Computed values

According to r2SCAN, cubic LiSrIrH6 (F-43m) has a mean Bader basin volume (Li) of 4.4 Å³, a mean Bader basin volume (Sr) of 17.4 Å³, a mean Bader basin volume (Ir) of 20.9 Å³ and a mean Bader basin volume (H) of 9.2 Å³. At the r2SCAN level, tetragonal Ta2WGe2 (P4/mbm) shows a volume of 16.0 Å³/atom. According to HSE06, a neutral vacancy on the gallium sublattice (site 2 of 3) in tetragonal Mg2PdGa8 (P4/mmm) (33 atoms/cell) has a density of states within about 0.4 eV of the Fermi level of 0.305 states/eV per atom. At the r2SCAN level, the 119Sn Mössbauer resonance in FeSi-type RhSn shows an isomer shift against CaSnO3 or SnO2 (Sn) of 1.52 mm/s, a quadrupole splitting (Sn) of 0.75 mm/s, a field gradient Vzz (Sn) of -9.09 ×10²¹ V/m² and a field gradient's asymmetry (Sn) of 0.00. According to r2SCAN, hexagonal Ti2Mn3Ge (P63/mmc) has a log moment slope with log volume of 2.47 and a hydrostatic bulk modulus of 95.0 GPa. At the r²SCAN+rVV10 level, triclinic C12H12Fe2O8S2 (P-1) shows an energy above hull of 284 meV/atom, a cohesive energy of 4.87 eV/atom and a density of 1.85 g/cm³. At the r2SCAN level, the (11-20) surface of Mg2SeTe (R-3m) (10.0 Å film) shows a surface ionization energy of 4.90 eV. According to HSE06, arsenic diffusing interstitially in monoclinic ZrO2 (q=-1) (remark: this method missed its lab check) has a migration barrier (within the (1 0 0) plane) of 1.57 eV. According to r²SCAN+rVV10, orthorhombic SrLu2Se4 (Pnma) has an electron density of states mass of 0.52 m_e, an effective density of conduction states at 300 K of 9.4e+18 per cm³, a distance to the next conduction band of 0.30 eV, a hole mass of 0.65 m_e, a hole density of states mass of 1.1 m_e and an effective density of valence states at 300 K of 2.7e+19 per cm³. According to r2SCAN, the (21-30) surface of C14 HfAl2 (P63/mmc) has a surface energy of 1.83 J/m2. At the Boltzmann equation in r²SCAN level, Cu2AlBS4 (I-4) shows a share of the lattice thermal conductivity that is tunnelling between modes at 300 K by the Boltzmann equation in r2SCAN of 2.02 %, a ratio of the best direction's lattice thermal conductivity to the worst's at 300 K by the Boltzmann equation in r2SCAN of 1.19, a lattice thermal conductivity in its worst direction at 300 K by the Boltzmann equation in r2SCAN of 6.73 W/(m K), a mean width of the phonons, as a share of their frequency, at 300 K by the Boltzmann equation in r2SCAN of 2.00 % and a mean lattice thermal conductivity at 300 K by the Boltzmann equation in r2SCAN of 7.17 W/(m K). According to r²SCAN+rVV10, hexagonal Mo2GaC(0001) on top of cuprite Cu2O(111) has a shortest distance across of 2.03 Å and an interface dipole of 0.30 eV.